First-principles data

MgS8V4 (F-43m) was studied in r2SCAN, where its saturation magnetisation μ_0M_s equals 0.29 T.

CeRbS4Si (P2_1) was studied in r2SCAN+rVV10, where its mean atoms-in-molecules (AIM) basin volume for Rb equals 28.2 Å3, its mean atoms-in-molecules (AIM) basin volume for Ce equals 20.2 Å3, its mean atoms-in-molecules (AIM) basin volume for Si equals 5.4 Å3 and its mean atoms-in-molecules (AIM) basin volume for S equals 32.5 Å3.

GeTaF7 (P21/m) was studied in r2SCAN+rVV10, where its hole effective mass along b equals 5.2 m0, its effective mass of holes in a direction inclined at 2° to [101] equals 5.4 m0 and its effective mass of holes in a direction inclined at 18° to [10−1] equals 8.5 m0.

Ni14TaTi (P4/mmm) was studied in r2SCAN, where its saturation magnetisation μ_0M_s equals 0.36 T and its spin polarization P at the Fermi energy equals -79 %.